Calculated properties

compound  space group  method  remark  formation energy [eV per atom]
Na2H2SSe  Pm, monoclinic  WC  doubtful: it includes the strain energy of another functional's geometry  -0.64
Pd4Nb  I4/m, tetragonal  HSE06  -  -0.48
AgKF6  R-3m, rhombohedral  r2SCAN+D4  -  -1.51
TaPdF6  I4/mmm, tetragonal  r²SCAN  -  -2.76